{"formula": "AcAlF6", "sg": "No. 166", "case": "at 8 GPa", "xc": "PBEsol", "lowest optical phonon at the zone centre (negative if imaginary) [cm⁻¹]": -81.00, "mean electronic relative permittivity": 2.592, "long-wavelength refractive index (mean over directions)": 1.610, "birefringence (extraordinary less ordinary index)": 0.016}
{"formula": "V4AlMo3", "sg": "No. 69", "xc": "PBEsol", "lowest optical phonon at the zone centre (negative if imaginary) [cm⁻¹]": 131.6}